ordered ZnSe₀.₇₅S₀.₂₅ in P4̄3m, #215, interstitial H / hybrid DFT (HSE06) / transition level above valence band (+1/-1): 1.92 eV / transition level below conduction band (+1/-1): 0.66 eV
Co₂MnSn (110)/BAs (110) interface / r2SCAN+rVV10 / shortest distance across: 2.07 Å / interface dipole: -0.36 eV